Calculated properties

r2SCAN meta-GGA predicts that CuSr₂Ge in P2₁/m has an elastic constant C46 of -0.9 GPa. r²SCAN+U predicts that TiMnSr₄O₈ in Cmmm has an elastic constant C44 of 72.8 GPa, an elastic constant C55 of 97.0 GPa and an elastic constant C66 of 72.7 GPa. r2SCAN meta-GGA predicts that Cu₂BS₃ in Cmc2₁ has an elastic constant C11 of 140 GPa, an elastic constant C12 of 89.2 GPa, an elastic constant C13 of 67.1 GPa, an elastic constant C22 of 166 GPa, an elastic constant C23 of 65.5 GPa and an elastic constant C33 of 188 GPa. r2SCAN meta-GGA predicts that Ni₁₂Ho₂P₇ in P6̄ has an elastic constant C11 of 309 GPa, an elastic constant C12 of 146 GPa, an elastic constant C13 of 128 GPa, an elastic constant C33 of 280 GPa and an elastic constant C44 of 74.5 GPa. r2SCAN meta-GGA gives Bi3ScCr2O12 in C2/c an elastic constant C44 of 32.9 GPa, an elastic constant C55 of 31.1 GPa, an elastic constant C66 of 44.1 GPa, an elastic constant C15 of -17.1 GPa, an elastic constant C25 of -4.7 GPa and an elastic constant C35 of -18.8 GPa. r2SCAN meta-GGA predicts that WCo2Ru in P4/mmm has an elastic constant C11 of 360 GPa, an elastic constant C12 of 191 GPa, an elastic constant C13 of 170 GPa, an elastic constant C33 of 420 GPa, an elastic constant C44 of 208 GPa and an elastic constant C66 of 178 GPa. r2SCAN meta-GGA gives Ga₃Ca₂Sr in Cmmm an elastic constant C44 of 39.6 GPa, an elastic constant C55 of 40.7 GPa and an elastic constant C66 of 10.5 GPa. r2SCAN meta-GGA gives Zn₂La₃Ge₄ in C2/m an elastic constant C46 of 1.7 GPa. r2SCAN meta-GGA predicts that V₈C₇ in P4₃32 has an elastic constant C11 of 539 GPa, an elastic constant C12 of 123 GPa and an elastic constant C44 of 178 GPa. Measurements on it find a C11 of 527 GPa, a C12 of 105 GPa and a C44 of 159 GPa. r2SCAN meta-GGA gives RuVTa in I4mm an elastic constant C11 of 388 GPa, an elastic constant C12 of 188 GPa, an elastic constant C13 of 155 GPa, an elastic constant C33 of 399 GPa, an elastic constant C44 of 105 GPa and an elastic constant C66 of 89.8 GPa. r2SCAN meta-GGA predicts that magnesium tellurite in Pnma has an elastic constant C44 of 56.4 GPa, an elastic constant C55 of 22.6 GPa and an elastic constant C66 of 47.6 GPa. r²SCAN+U predicts that SnMn₃O₈ in P6₃mc has an elastic constant C11 of 288 GPa, an elastic constant C12 of 92.6 GPa, an elastic constant C13 of 88.6 GPa, an elastic constant C33 of 203 GPa and an elastic constant C44 of 61.1 GPa. r²SCAN+U gives nickel nitrate in R3̄ an elastic constant C15 of 0.1 GPa. r²SCAN+U predicts that Fe₃O₄F₂ in C2/m has an elastic constant C11 of 252 GPa, an elastic constant C12 of 73.6 GPa, an elastic constant C13 of 120 GPa, an elastic constant C22 of 406 GPa, an elastic constant C23 of 81.4 GPa and an elastic constant C33 of 276 GPa. r²SCAN+rVV10 predicts that Rb₂O₂Br in C2/m has an elastic constant C44 of 9.8 GPa, an elastic constant C55 of 14.3 GPa, an elastic constant C66 of 5.9 GPa, an elastic constant C15 of -3.0 GPa, an elastic constant C25 of 3.3 GPa and an elastic constant C35 of 0.8 GPa. r²SCAN+rVV10 predicts that Bi₂Y₄AsSe in P2/m has an elastic constant C11 of 126 GPa, an elastic constant C12 of 35.2 GPa, an elastic constant C13 of 50.4 GPa, an elastic constant C22 of 127 GPa, an elastic constant C23 of 51.1 GPa and an elastic constant C33 of 114 GPa. r2SCAN meta-GGA gives AgMg₃C₄O₁₂ in C2 an elastic constant C44 of 37.8 GPa, an elastic constant C55 of 64.6 GPa, an elastic constant C66 of 74.9 GPa, an elastic constant C15 of -21.5 GPa, an elastic constant C25 of -12.7 GPa and an elastic constant C35 of -40.5 GPa. r²SCAN+rVV10 predicts that CuSm₂CsSe₄ in Cmcm has an elastic constant C11 of 95.6 GPa, an elastic constant C12 of 35.6 GPa, an elastic constant C13 of 24.0 GPa, an elastic constant C22 of 74.4 GPa, an elastic constant C23 of 37.8 GPa and an elastic constant C33 of 88.2 GPa. r2SCAN meta-GGA gives GaInAuCa in Cmc2₁ an elastic constant C11 of 129 GPa, an elastic constant C12 of 42.6 GPa, an elastic constant C13 of 59.8 GPa, an elastic constant C22 of 119 GPa, an elastic constant C23 of 34.5 GPa and an elastic constant C33 of 98.0 GPa. r2SCAN meta-GGA gives Mg5PdAu2 in Pbam an elastic constant C11 of 129 GPa, an elastic constant C12 of 37.0 GPa, an elastic constant C13 of 49.5 GPa, an elastic constant C22 of 128 GPa, an elastic constant C23 of 68.1 GPa and an elastic constant C33 of 109 GPa. r²SCAN+rVV10 predicts that InNaK₂As₂ in Ibam has an elastic constant C11 of 45.5 GPa, an elastic constant C12 of 16.8 GPa, an elastic constant C13 of 11.1 GPa, an elastic constant C22 of 43.6 GPa, an elastic constant C23 of 17.4 GPa and an elastic constant C33 of 49.4 GPa. r2SCAN meta-GGA gives YSeF in P21/m an elastic constant C44 of 38.0 GPa, an elastic constant C55 of 39.8 GPa, an elastic constant C66 of 17.6 GPa, an elastic constant C15 of 8.0 GPa, an elastic constant C25 of 2.7 GPa and an elastic constant C35 of -4.2 GPa. r2SCAN meta-GGA gives OsSr₂NaO₆ in P2₁/c an elastic constant C46 of 3.7 GPa. r²SCAN+U predicts that NiSr₂SbO₆ in I4/m has an elastic constant C11 of 259 GPa, an elastic constant C12 of 81.2 GPa, an elastic constant C13 of 104 GPa, an elastic constant C33 of 191 GPa, an elastic constant C44 of 62.6 GPa and an elastic constant C66 of 96.1 GPa.